r2SCAN+U, Reuss's bound at 300 K run on Mn3Ni2O8 [No. 12] finished: Reuss bulk modulus at 300 K by r2SCAN+U = 141.8 GPa